Formula	Symmetry	Functional	Remark	ΔH_f [eV/atom]	experiment
La2O2Cl	I4/mmm	r2SCAN+rVV10	-	-3.36	-
Th2Pt2In	P4/mbm	GGA-PBE	-	-1.10	-
LiTcN2	I-42d	r²SCAN	-	-0.34	-
PbSnS2	Pmc21	vdW-DF-cx	-	-0.54	-
Li2AuTl	F-43m	GGA-PBE	-	-0.36	-
TaRe2Si2	I4/mmm	r²SCAN	-	-0.46	-
Be4B	P4/nmm	r²SCAN	-	-0.02	formation enthalpy -18.8 kcal/mol (298 K)
BiInTe3	C2/m	r2SCAN+rVV10	-	-0.31	-
Pb4Mn4PAs3	Pmm2	PW91	doubtful: it includes the strain energy of another functional's geometry	-0.03	-
Ti6PtGe	Pm-3	r²SCAN	-	-0.58	-
Be2Nb2O5	R3m	r²SCAN	-	-2.39	-
NaAs4O6Cl	C2/m	r2SCAN+rVV10	-	-1.41	-
TiVC2	R-3m	SevenNet-l3i5 (machine-learned potential)	-	-0.70	-
Sr6SnPbO2	Fm-3m	PBEsol+D3(BJ)	-	-1.79	-
In2Zr3S8Br2	C2/m	r2SCAN+rVV10	-	-1.40	-
Hg3TiMoO2F8	P-1	r²SCAN	-	-2.42	-
TaIn5S2	P-6m2	r²SCAN	-	-0.49	-
ordered Pt2Ge0.25Si0.75	Pm	LDA	-	-0.58	-
Na6Ba2CdO6	P-31m	r2SCAN+rVV10	-	-1.71	-
NaLi5Sb2	P3m1	GGA-PBEsol	-	-0.59	-
Ge2Te3I4	C2/m	r2SCAN+D4	-	-0.13	-
Pd7Ga3	C2/m	r²SCAN	-	-0.59	-
NaLi3Zn2I8	P21/m	r2SCAN+rVV10	-	-1.08	-
rhombohedral CsGeBr3	R3m	rev-vdW-DF2	-	-1.16	-